Ni4PrAs2 (P42/mnm) was studied in r2SCAN, harmonic, where its phonon cutoff frequency from r2SCAN equals 255 cm-1, its minimum r2SCAN phonon frequency at cell-doubling zone-boundary points (negative if imaginary) equals 63 cm-1, its band-edge frequency ratio f_upper/f_lower of the first phononic bandgap calculated with r2SCAN (1 if no gap exists) equals 1 and its volumetric lattice heat capacity CV/V at 298 K from r2SCAN harmonic phonons equals 2.686 MJ/(m³·K).
Within r2SCAN, harmonic, Ni7V3 (C2/m) is found to have a phonon cutoff frequency from r2SCAN of 298 cm-1, a minimum r2SCAN phonon frequency at cell-doubling zone-boundary points (negative if imaginary) of 73 cm-1, a band-edge frequency ratio f_upper/f_lower of the first phononic bandgap calculated with r2SCAN (1 if no gap exists) of 1 and a volumetric lattice heat capacity CV/V at 298 K from r2SCAN harmonic phonons of 3.409 MJ/(m³·K).